HSE06 run on chalcopyrite InCuTe₂, (001) face, a half-occupied layer of Te termination above CuIn, from the bulk band edges finished: surface ionization potential (IP) = 4.7 eV
r2SCAN+rVV10 run on ZrMgCl₆ in P3̄1c finished: electric field gradient asymmetry η at the chlorine nucleus = 0.70, abs(CQ) for Cl = 10.1 MHz, frequency of the uppermost Cl NQR line = 5.44 MHz
r2SCAN+rVV10 run on InTl₂Cs₃Cl₆ in C2/m finished: energy above hull (E_hull) = 76 meV/atom, E_coh = 3.15 eV per atom, density ρ = 4.31 g/cm³, formation enthalpy with spin-orbit coupling = -1.654 eV per atom
r2SCAN run on Cu₄Sr₂Ge₃Sb in P4̄m2 finished: spectral position of the reflectivity minimum = 470 nm, minimum reflectance of the dip = 30 %
r2SCAN+U run on Ra₂PuO₁₀P₂ in C2/m finished: formation enthalpy = -3.0 eV per atom
r2SCAN run on In₅Li₂ in P4/mbm finished: bare conduction-electron plasma energy Ep = 6.77 eV, smallest eigenvalue of the unscreened plasma frequency tensor = 6.46 eV, lowest plasmon excitation energy = 11.32 eV, LSPR quality factor −ε′/ε″ (λ = 633 nm) = 2.2, percentage of solar radiation absorbed by an opaque slab = 12 %, visible light transmittance of a 10 nm film = 20 %
PET-OMAD-S (machine-learned potential) run on Al₅Mo₃ in Cmmm (remark: without LO-TO splitting) finished: top zone-centre optical mode = 411 cm^-1
r2SCAN run on Al₄FeMn₃ in P4/mmm finished: maximum atomic magnetic moment μ_max = 3.15 μ_B, net magnetization = 0.06 T, magnitude of the spin polarization at the Fermi level = 18 %, energy change from FM to the most stable non-FM ordering = -40 meV per magnetic atom
r2SCAN with HSE06 band edges run on GeSe₂O₆ in Pa3̄, S_O center (remark: further charges may be stable) finished: (-/2-) charge transition level above the VBM = 4.84 eV, (-/2-) charge transition level below the CBM = 0.25 eV
r2SCAN with HSE06 band edges run on V3Ti on amorphous Al2O3 (remark: a learned potential made the glass; doubtful) finished: EF − Ev at the interface = 4.568 eV
PBEsol run on Hf3Nb3Si2 in R32, 1 + 1 superlattice finished: cell volume per atom = 17 Å3/atom
PBEsol run on RbO4Br in Pnma, neutral O vacancy (site 1 of 3), 48-atom cell, from the pure elements finished: defect formation energy = -0.5 eV